Simulation summary

With r2SCAN+rVV10, we obtain for PuP2O6F2 (space group C2/m) a mean Bader basin volume V<sub>Bader</sub> of Pu of 16.4 Å³, a mean Bader basin volume V<sub>Bader</sub> of P of 2.8 Å³, a mean Bader basin volume V<sub>Bader</sub> of O of 17.0 Å³ and a mean Bader basin volume V<sub>Bader</sub> of F of 14.9 Å³.
Calculations on Mn3IrRhSe8 (space group Cm) with DFT-PBEsol (remark: not the ground state) yield a DOS within ~0.4 eV of E<sub>F</sub> of 0.459 states/eV per atom, a spin polarization near E<sub>F</sub> of -8.41 % and a largest local magnetic moment (spin contribution) of 4.158 Bohr magnetons.
With r2SCAN + SOC, we obtain for Fe3Pt (space group Pmmm) a magnetic anisotropy constant K of 0.61 MJ/m³, a magnetocrystalline anisotropy energy of 0.066 meV per magnetic atom, a magnetic anisotropy field H<sub>K</sub> of 0.75 T, a κ (magnetic hardness) of 0.43, a theoretical limit of the magnetic energy product (BH)_max of 784 kJ/m³ and a spin contribution to the magnetization of 2.07 T. When Fe3Pt (Cu3Au (L1_2) type, ordered, Pm-3m) is measured, the saturation moment per atom is 2.2 μB (extrapolated to 0 K, magnetization).
Calculations on BaZn2(PO4)2 (space group P21/c) with DFT-r2SCAN yield an avg. Bader charge (Ba) of 1.72 e, an avg. Bader charge (Zn) of 1.40 e, an avg. Bader charge (P) of 3.88 e and an avg. Bader charge (O) of -1.53 e.
With DFT-r2SCAN, we obtain for tetragonal HfMoAg (space group P4/nmm) a B<sub>0</sub> of 163 GPa.
With r2SCAN with HSE06 band edges, we obtain for α-Ga<sub>2</sub>O<sub>3</sub>(11-20) covered by Ca<sub>2</sub>In (remark: this method failed its lab check) an n-type Schottky barrier height of 0.75 eV and a p-type Schottky barrier height of 3.88 eV.
With PBEsol+DMFT, we obtain for hexagonal Ti<sub>2</sub>Se (space group P6<sub>3</sub>/mmc) a max. long-lived d moment (PM state) of 0.100 Bohr magnetons, a maximum equal-time d-shell moment of 1.632 Bohr magnetons and a quasiparticle mass renormalisation of 1.214.
With DFT-HSE06, we obtain for monoclinic YMoO<sub>4</sub> (space group C2/c) (remark: doubtful) a calculated E<sub>gap</sub> of 1.02 eV.
With DFT-r2SCAN, we obtain for Sr2In4Ga3Al (space group P-4m2) a Sr 4d projected DOS at the Fermi level (states/eV per Sr atom) of 0.14, an In 5s projected DOS at the Fermi level (states/eV per In atom) of 0.051, an In 5p projected DOS at the Fermi level (states/eV per In atom) of 0.15, a Ga 4s projected DOS at the Fermi level (states/eV per Ga atom) of 0.033, a Ga 4p projected DOS at the Fermi level (states/eV per Ga atom) of 0.17 and an Al 3p projected DOS at the Fermi level (states/eV per Al atom) of 0.12.
With r2SCAN+U+rVV10 shifted to the HSE06 gap, we obtain for orthorhombic CrOCl (chromium(III) oxide chloride) (space group Pmmn) a long-wavelength index of refraction of 2.03, a high-frequency dielectric constant of 4.13, a refractive index at 589 nm of 2.10, a Δn(λ → ∞) of 0.099, a birefringence (λ = 589 nm) of 0.106 and an Abbe's number of 22.
Calculations on orthorhombic C<sub>4</sub>H<sub>7</sub>N<sub>2</sub>O<sub>3</sub>PZn (space group P2<sub>1</sub>2<sub>1</sub>2<sub>1</sub>) with r2SCAN+rVV10 yield an energy separation between the two highest valence bands of 0.00 eV.
With rVV10, we obtain for trigonal HfPtSSe<sub>3</sub> (space group P3m1) (under biaxial strain of +1.5% in the (0001) plane) a total energy per atom referenced to zero strain of 4.750 meV/atom and an average in-plane normal stress (+ tensile, − compressive) of 2.114 GPa.
Calculations on hexagonal BaPtAg (space group P-6m2) with DFT-r2SCAN yield a B<sub>0</sub> of 57 GPa.
With DFT-HSE06, we obtain for an In<sub>Ge</sub> center in alpha-germanium(II) telluride (space group R3m) (1-in-27 replacement) (remark: doubtful) a substitution energy E<sub>sub</sub> of -0.31 eV.
With DFT-HSE06, we obtain for hexagonal Mn(OH)Br (space group P6<sub>3</sub>mc) a calculated E<sub>gap</sub> of 3.65 eV.
Calculations on tetragonal MgRhAl<sub>5</sub> (space group P4/mmm) with DFT-r2SCAN yield a formation energy of -0.36 eV atom⁻¹.